First-principles data

PBEsol run on orthorhombic MnFe5Co2 (space group No. 47) (remark: another spin order may be lower) finished: magnetic moment = 16.93 μB/formula unit
r²SCAN+U+rVV10 run on rhombohedral Cs2MnPdCl6 (space group No. 166) finished: magnetic moment = 0.00 μB/formula unit
PBEsol run on monoclinic Y9HgTaWMo4O32 (space group No. 3) finished: magnetic moment per formula unit = 0.00 μB
r2SCAN run on Cr2SnO6 (space group P42/mnm) finished: total spin moment = 4.00 μB/formula unit
MS2 run on orthorhombic HfVTi2O8 (space group No. 35) (remark: another spin order may be lower) finished: net moment = 1.00 μB/formula unit
r2SCAN run on Li3PO4 (space group I-42m) finished: magnetic moment = 0.00 μB per formula unit
HSEsol run on Na2ZnSiS4 (space group Pc) finished: net moment = 0.00 μB/formula unit
r2SCAN run on Fe3Co3AsP2 (space group Imm2) finished: total spin moment = 12.00 μB per formula unit
PBEsol run on tetragonal CrPt2Ag (space group No. 123) finished: total magnetic moment = 0.00 μB/formula unit
r2SCAN run on orthorhombic CaBiCrO5 (space group No. 61) (remark: the magnetic order is undecided) finished: total spin moment = 1.00 μB per formula unit
r²SCAN+D4 run on triclinic C36H22Br3N10 (space group No. 2) (remark: another spin order may be lower) finished: net moment = 1.00 μB/formula unit
LDA run on orthorhombic IrRh2Fe3Co2 (space group No. 69) (remark: another spin order may be lower) finished: net moment = 9.1 μB/formula unit
r2SCAN run on orthorhombic BaMn2AsN (space group No. 63) finished: total spin moment = 0.00 μB/formula unit
LDA run on rocksalt thulium nitride (remark: not the ground state) finished: total magnetic moment = 1.97 μB per formula unit
PBEsol run on rhombohedral HgMnSe2 (space group No. 160) (remark: not the ground state) finished: magnetic moment = 4.99 μB per formula unit
r²SCAN+rVV10 run on orthorhombic In3PS3 (space group No. 31) finished: magnetic moment = 0.00 μB/formula unit
rev-vdW-DF2 run on orthorhombic TlAuO (space group No. 65) finished: total magnetic moment per formula unit = 0.00 μB
r2SCAN run on triclinic Ga8Ta7MoF48 (space group No. 1) (remark: the magnetic order is undecided) finished: net moment = 1.00 μB/formula unit
r2SCAN run on tetragonal Na4CdOF4 (space group No. 84) finished: total magnetic moment per formula unit = 0.00 μB
r²SCAN+U run on triclinic Li4Mn2Ti3V3O16 (space group No. 1) finished: magnetic moment per formula unit = 0.00 μB
r2SCAN run on tetragonal sodium zinc pyrophosphate (space group No. 136) finished: magnetic moment = 0.00 μB per formula unit
PBE run on tetragonal RbAlSi (space group No. 129) finished: total spin moment = 0.00 μB/formula unit
r²SCAN+rVV10 run on orthorhombic lanthanum tantalum oxynitride (space group No. 24) finished: magnetic moment per formula unit = 0.00 μB
r2SCAN run on Hf3Mo2CrN6 (space group P3m1) (remark: not the ground state) finished: magnetic moment per formula unit = 2.36 μB